DFT results

Crystal  Space group  Theory  Remark  Result
Co4 Mo1 Pt1  F-43m, #216  GGA-PBEsol  -  unit-cell volume (Z = 4) 278.6 Å³
O5 Sr3 Zn2  Immm, #71  HSE  -  conventional cell volume 290.0 Å³; number of formula units Z 2
Ge1 Mo3 Nb1 Si3  Pm, #6  PET-OMat-S (machine-learned potential)  -  unit cell volume (8 atoms) 124.1 Å³
Cu1 Hg1 Na1 S1 Se3 Si1  P1, #1  HSE  -  volume of the conventional unit cell 194.5 Å³; number of atoms in the cell 8
Ba1 Hf2 S6 Sr1  P-6m2, #187  GGA-PBEsol  -  volume of the conventional unit cell 236.9 Å³; number of formula units Z 1; volume per atom 23.69 Å³
Al1 O6 Sn1 Ta1  P321, #150  r2SCAN+rVV10  -  volume of the unit cell (Z = 3) 284.9 Å³; volume per atom 10.55 Å³
Cd3 Po1 Te3 Tl2  P-3m1, #164  r2SCAN+rVV10  -  conventional cell volume (18 atoms) 623.3 Å³; volume per atom 34.63 Å³
zinc-blende GaSb  F-43m, #216  PET-MAD-S 1.6 (machine-learned potential)  -  cell volume (8 atoms) 231.2 Å³
O5 Ti1 W1  Pm, #6  GGA-PBE  -  unit cell volume 171.8 Å³; number of formula units Z 2; volume per atom 12.27 Å³
Hf1 O1 Si1  P4/nmm, #129  PBE+D3(BJ)  -  volume of the conventional unit cell (Z = 2) 76.64 Å³
Ag2 Li2 O4 Rh1  C2/m, #12  SevenNet-l3i5 (machine-learned potential)  -  unit cell volume (Z = 2) 214.7 Å³
S2 Se1 Zn3  P3m1, #156  Stillinger-Weber (force field)  -  unit cell volume (12 atoms) 249.8 Å³
Cl2 Hg1 O2 Pb1 Sn1  Cm, #8  MS1  -  unit-cell volume 317.6 Å³; number of atoms in the cell 14; volume per atom 22.69 Å³
Ba1 La1 Te2  R-3m, #166  MACE-MPA-0 (machine-learned potential)  -  volume of the unit cell (hexagonal axes, 12 atoms) 457.6 Å³; volume per atom 38.13 Å³
Al1 La1 Zn1  Ima2, #46  MACE-MPA-0 (machine-learned potential)  -  unit-cell volume (Z = 4) 280.1 Å³; volume per atom 23.34 Å³
InCrO3  Pnma  r²SCAN  not the ground state  unit-cell volume (Z = 4) 210.1 Å³
In1 Na1 O2  R-3m, #166  PET-MAD-S 1.6 (machine-learned potential)  -  unit-cell volume (hexagonal axes, 12 atoms) 181.7 Å³
Ga2 Ge1 Te4  P1, #1  r2SCAN+rVV10  -  volume of the unit cell 1896 Å³; number of formula units Z 9; volume per atom 30.09 Å³
Al1 O6 Ti3  R3, #146  SevenNet-l3i5 (machine-learned potential)  -  unit cell volume (hexagonal axes, 30 atoms) 303.8 Å³; volume per atom 10.12 Å³
ordered La3GeSe0.5S1.5  C2, #5  HSE  -  unit-cell volume (24 atoms) 664.6 Å³
H6 Pb1 Sn1 Zr2  Amm2, #38  PET-MAD-S 1.6 (machine-learned potential)  -  cell volume 253.2 Å³; number of formula units Z 2
DyGaSb2  C2221  r2SCAN+rVV10  -  unit cell volume (16 atoms) 401.3 Å³; volume per atom 25.08 Å³
B19 TiPt  Pmma, #51  PET-OMAD-S (machine-learned potential)  -  cell volume V 60.26 Å³; number of formula units Z 2
B3 Ir1 Nb1  Cmcm, #63  r²SCAN  -  volume of the conventional unit cell 191.8 Å³; number of formula units Z 4; volume per atom 9.590 Å³
Bi1 In4 Sb3 Sn4  P3m1, #156  PET-MAD-S 1.6 (machine-learned potential)  -  unit cell volume 361.1 Å³; number of atoms in the cell 12
Au3 Mn2 Nb3 Ti3 Zr1  Cmm2, #35  GGA-PBEsol  -  unit cell volume (24 atoms) 392.5 Å³
Hf2FeCo  P4/mmm  r²SCAN  -  unit cell volume 62.76 Å³; number of formula units Z 1
Ca3 In1 Mg2  P4/mmm, #123  r²SCAN  -  unit-cell volume (Z = 1) 180.8 Å³
Ge2 Ni1 Pd2 Ru1  P-4m2, #115  SOGGA  -  cell volume (6 atoms) 83.77 Å³; volume per atom 13.96 Å³
K2 Na2 O12 Ta3 W1  R3m, #160  r²SCAN  -  cell volume V (hexagonal axes, Z = 3) 740.4 Å³; volume per atom 12.34 Å³
Co1 Cu1  Pmma, #51  SevenNet-l3i5 (machine-learned potential)  -  conventional cell volume 45.92 Å³; number of formula units Z 2
Au6 Ba2 In3 Tl3  Pm, #6  HISS  -  volume of the conventional unit cell 352.4 Å³; number of formula units Z 1; volume per atom 25.17 Å³